Calculated properties

Crystal  Space group  Functional  Thermal pressure at 300 K (a) [MPa/K]  Thermal pressure at 300 K (b) [MPa/K]  Thermal pressure at 300 K (c) [MPa/K]
Zr3O  R32, rhombohedral  r2SCAN meta-GGA  2.8  2.8  3.2
chalcopyrite AgAlS2  -  r2SCAN meta-GGA  1.6  1.6  1.1
α-AlF3  R-3c  r2SCAN meta-GGA  2.0  2.0  2.2
Ni3N  P6322  r2SCAN meta-GGA  6.2  6.2  6.3
orthorhombic NiGe  Pnma, orthorhombic  r2SCAN meta-GGA  5.5  4.8  5.4
YNiIn2  Cmcm, orthorhombic  r2SCAN meta-GGA  3.8  3.1  3.8
Be2SnGeAs4  I-4, tetragonal  r2SCAN meta-GGA  1.3  1.3  1.4
BaZnO2  P3121  r2SCAN meta-GGA  2.5  2.5  2.9
Hf3Te2  I4/mmm, tetragonal  r²SCAN+rVV10  2.4  2.4  0.90
Nb3B4  Immm, orthorhombic  r2SCAN meta-GGA  3.9  4.8  4.4